Computed values

WC run on ScNiSb (F-43m), in the unit cell of LuNiSb (remark: doubtful: the gap is so narrow that the bands may be inverted) finished: hole conductivity effective mass (directional harmonic mean) = 0.329 mₑ
r2SCAN meta-GGA run on AgCo3CrS5 (R3m) finished: density ρ = 4.41 g/cm³, signed distance to the hull of all other phases (positive above) = 40 meV/atom, cohesive energy = 4.11 eV per atom
r2SCAN+U+rVV10 run on KNiCl3 (P63cm) finished: density ρ = 2.91 g/cm³, signed distance to the hull of all other phases (positive above) = -14 meV/atom
WC run on rock salt YSe (Fm-3m) finished: density of states within about 0.2 eV of the Fermi energy = 0.495 states/eV per atom, average vF = 8.491 10⁵ m/s, ħω_p (directional average) = 6.502 eV, direction-averaged resistivity scaling figure of merit (ρ0λ) = 10.54 10⁻¹⁶ Ω m²
r2SCAN+rVV10 run on O-Ti2NbAl finished: E_form = -0.30 eV per atom
r2SCAN meta-GGA run on Sr5Co2Fe2O11 (I4/mmm) finished: maximum local magnetic moment = 3.53 Bohr magnetons, spontaneous magnetization = 0.00 T, energy change from FM to the most stable non-FM ordering = -311 meV per magnetic atom
r2SCAN, harmonic run on pyrochlore Nd2Zr2O7, element: Nd finished: square root of the one-axis MSD of neodymium atoms at 298 K calculated with the r²SCAN functional = 0.088 Å
HSEsol run on LuAgMg3S5 (Cm) finished: cell volume per atom = 18.5 Å³ per atom